First-principles data

| formula | symmetry | system | method | bandgap of the input band structure (HSE06 with spin-orbit coupling, negative if the bands overlap) [eV] |
|---|---|---|---|---|
| K3SbS3 (potassium thioantimonite) | P2_13 | temperature: 600, bands: hse06, doping: 21 | r²SCAN's bands fitted to HSE06's (with spin-orbit coupling) | 3.51 |
| hexagonal sodium phosphide | P6_3/mmc | temperature: 600, bands: hse06, doping: 21 | r²SCAN's bands fitted to HSE06's (with spin-orbit coupling) | 1.09 |
| BiGeTe3 | R-3 | temperature: 900, bands: hse06, doping: 20 | r²SCAN's bands fitted to HSE06's (with spin-orbit coupling) | 0.16 |